Computed values

* RbLiZnS$_2$ (I-4m2, tetragonal): DFT-PBE D$_{calc}$ 3.31 g/cm3, formation energy ΔE$_{cp}$ relative to the most competing phases -35 meV/atom, E$_{coh}$ 3.07 eV per atom
* AlWCl$_8$ (Cmcm, orthorhombic): r²SCAN+U+rVV10 D$_{calc}$ 3.13 g/cm3, formation energy ΔE$_{cp}$ relative to the most competing phases 26 meV/atom
* LaAu$_2$Cd$_3$ (P6/mmm, hexagonal): DFT-r2SCAN D$_{calc}$ 10.61 g/cm3, formation energy ΔE$_{cp}$ relative to the most competing phases 32 meV/atom, E$_{coh}$ 2.82 eV per atom, total density of states (TDOS) at E$_F$ 0.54 per eV per atom
* Sc2Se3 (R-3m): DFT-r2SCAN D$_{calc}$ 4.34 g/cm3, formation energy ΔE$_{cp}$ relative to the most competing phases 66 meV/atom, E$_{coh}$ 5.03 eV per atom; vs expt.: Sc2Se3 (Fddd): cohesive energy 4.91 eV per atom (heats of formation); Sc2Se3 (Sc2S3 type, orthorhombic, Fddd): density 4.55 g/cm³ (298 K)